BaCuAgSnS3Se [P1] by PBEsol -> volume per atom 24.3 Å3/atom
Y2IrGa3 [P63/mmc], Al substituting for Ga, 1 in 18 by PBEsol -> mean density of states in a window of roughly ±0.4 eV centred on E<sub>F</sub> 0.555 states/eV per atom
ScPt<sub>2</sub>O<sub>6</sub> [P-31m] by r2SCAN -> real part of the relative permittivity at 633 nm 6.1, imaginary part of the dielectric constant at a wavelength of 633 nm 0.95
RhFeF<sub>6</sub> [R-3] by r2SCAN+U -> average Bader charge of Fe 2.15 e, average Bader charge of Rh 1.76 e, average Bader charge of F -0.65 e
3R-ZrCl2 [R3m] by r2SCAN -> formation enthalpy -1.96 eV/atom [experiment: ZrCl2 (phase not stated): formation enthalpy = -502 kJ/mol (298.15 K)]
AlIr<sub>2</sub>Sc<sub>2</sub> [Immm] by r2SCAN -> closest Ir–Al contact distance 2.50 Å, closest Sc–Ir contact distance 2.77 Å
Ag2CdIn [Pmm2] by r2SCAN -> total magnetic moment per atom 0.00 μB per atom
Ce₂BiN [No. 129] by r2SCAN+rVV10 -> modulus of the nitrogen nuclear quadrupole coupling e²Qq/h 0.468 MHz, max. NQR freq. (N) 0.374 MHz